Computed values

trigonal Sr₂Zn₂O₂TeS (P3m1); r2SCAN + spin-orbit coupling (remark: The undoped crystal's own electrons and holes change the coefficient by 10 μV/K or more up to 10¹⁸ per cm³ at 900 K, and the second set's often at heavier doping and lower temperature too. Those values hang on the gap, and on giving electrons and holes the same relaxation time. r2SCAN usually makes a gap too narrow. HSE06 gives these bands a gap of 1.30 eV); Seebeck coefficient along a at zero doping and T = 600 K: -33 uV/K; Seebeck coefficient along a at zero doping and T = 900 K: -59 uV/K; Seebeck coefficient Sc of the undoped material at 600 K: -847 uV/K; Seebeck coefficient Sc of the undoped material at 900 K: -596 uV/K
orthorhombic Sr₂ScAlSe₅ (Cmc2₁); r2SCAN + spin-orbit coupling; Seebeck coefficient along a at zero doping and T = 900 K: -706 uV/K; undoped b-axis Seebeck coefficient at 900 K: 847 uV/K; Seebeck coefficient Sc of the undoped material at 900 K: -548 uV/K